Calculated properties

1. Ag8GeTe6 (space group P1): r2SCAN+rVV10 occupied Te 5s band center relative to the valence band maximum -11.47 eV, tellurium 5p occupation number per atom 4.6, occupied Te 5p band center relative to the valence band maximum -2.97 eV
2. Ga2LiNaTe4 (space group No. 82), against: water: G0W0 from r2SCAN bandgap calculated with G0W0 2.91 eV
3. fluorite-type platinum dialuminide, uniaxial [001] strain of -3.6%: GW (G0W0 from PBEsol) electronic density of states near the Fermi level (within about 0.2 eV) 0.390 states/eV per atom, average electron speed at the Fermi level 9.883 10⁵ m/s
4. CoZrHf2 (space group No. 123): r²SCAN width of the energy range where the principal components of Re ε differ in sign 0.00 eV, interband ε2 averaged over 800–2500 nm 42
5. RuAu2O5 (space group No. 12): r²SCAN V/N 14.5 A^3/atom
6. Mo2Cu2S5 (space group No. 14): r2SCAN+rVV10 calculated minimum direct band gap 0.51 eV
7. CsNa2AgCl4 (space group Cmcm): r2SCAN+rVV10 energy above hull (E_hull) 51 meV/atom, cohesive energy per atom 3.21 eV atom⁻¹, crystal density 3.31 g/cm^3
8. Pd4La2Ge3As (space group No. 99): r²SCAN V/N 19.5 A^3/atom